DFT results

Experimentally, PtS2 (P-3m1) has a linear thermal expansion coefficient of 2.3 10⁻⁶/K (Cd(OH)2 type, powder, along a, 293 to 835 K, high-temperature X-ray diffraction) and a linear thermal expansion coefficient of 37 10⁻⁶/K (Cd(OH)2 type, powder, along c, 293 to 523 K, high-temperature X-ray diffraction). With r2SCAN+rVV10, we obtain for 1T-PtS₂ an axial thermal expansivity (1/a)(da/dT) at 300 K of 2.7 ppm/K, a thermal expansion coefficient along the b axis at 300 K of 2.7 ppm/K and a lattice thermal expansion coefficient (1/c)(dc/dT) at 300 K of 28.0 ppm/K.

Calculations on 3R-CaSi2 (R-3m) with r²SCAN yield an axial thermal expansivity (1/a)(da/dT) at 300 K of 7.5 ppm/K, a thermal expansion coefficient along the b axis at 300 K of 7.5 ppm/K and a lattice thermal expansion coefficient (1/c)(dc/dT) at 300 K of 12.2 ppm/K.

With r2SCAN+rVV10, we obtain for CdHgTe₂ (P4̄m2) an axial thermal expansivity (1/a)(da/dT) at 300 K of 3.4 ppm/K, a thermal expansion coefficient along the b axis at 300 K of 3.4 ppm/K and a lattice thermal expansion coefficient (1/c)(dc/dT) at 300 K of 5.1 ppm/K.